| Formula | Symmetry | Theory | Remark | ΔE_mix vs. P21/m BiAs₃S₆ and P21/m BiP₃S₆ [meV/atom] |
|---|---|---|---|---|
| Bi2As3P3S12 | Pm | rVV10 | doubtful: the cell and its end members may not have kept one structure | 5.102 |